DFT results

When C10H12MnN2O6 in C2/c, No. 15 is calculated with r2SCAN+rVV10, the mean Bader basin volume (N) is 12.7 Å³, the mean Bader basin volume (H) is 5.2 Å³, the mean Bader basin volume (Mn) is 9.9 Å³, the mean Bader basin volume (C) is 6.7 Å³ and the mean Bader basin volume (O) is 15.3 Å³.